DFT results

According to r²SCAN+rVV10, the (210) surface of Ba4 P4 Ti1 in P-43n (BaP (out of Ba5P) termination above 3 Ba (out of Ba5P), BaP (out of Ba2P), BaP5, Ti, Ba5P (out of Ba5P2) and Ba2P5, from the bulk band edges) has a surface electron affinity (EA) of 1.9 eV.

According to r²SCAN with spin–orbit coupling, Cu1 Ga2 Rh4 V1 in P4/mmm has a spin magnetization of 0.08 T.